First-principles data

crystal & symmetry & method & result \\
\hline
trigonal CdLaAu₂Zn₂ & P3̄m1 & DFT-PBEsol & unit-cell volume 120.4 Å³; number of formula units Z 1 \\
tetragonal In₅P₃As₂ & I4̄m2 & DFT (r2SCAN) & unit-cell volume 536.4 Å³; number of formula units Z 2; volume per atom 26.82 Å³ \\
tetragonal HfPtPdCu & I4̄m2 & r2SCAN+SOC & volume of the conventional unit cell (8 atoms) 122.6 Å³ \\
trigonal In₄GaSc₃N₈ & P3m1 & PET-OMAD-S (machine-learned potential) & unit-cell volume 231.4 Å³; number of atoms in the cell 16 \\
hexagonal BaMo₃Te₃ & P6₃/m & r2SCAN+SOC & unit cell volume 371.5 Å³; number of atoms in the cell 14; volume per atom 26.53 Å³ \\
cubic CeIn₃ & Pm3̄m & rev-vdW-DF2 & volume of the unit cell (Z = 1) 102.4 Å³ \\
orthorhombic Sm₃Mn₄Co₇B₄ & Cmmm & DFT-PBE & volume of the conventional unit cell 452.9 Å³; number of formula units Z 2 \\
orthorhombic Hg₄ZnSe₂Te₃ & Imm2 & DFT (r2SCAN) & unit cell volume 631.2 Å³; number of formula units Z 2; volume per atom 31.56 Å³ \\
cubic Mg₃AsH₃ & Pm3̄m & PET-MAD-S 1.6 (machine-learned potential) & cell volume (Z = 1) 119.9 Å³ \\
Li5RuO4 & C2/m & DFT (LDA) & unit cell volume 194.0 Å³; number of formula units Z 2 \\
orthorhombic In₂AlN₃ & Cmc2₁ & SevenNet-0 (machine-learned potential) & volume of the unit cell 337.2 Å³; number of atoms in the cell 24; volume per atom 14.05 Å³ \\
orthorhombic Fe₂VO₅ & Cmc2₁ & r2SCAN+U & conventional cell volume (32 atoms) 360.0 Å³ \\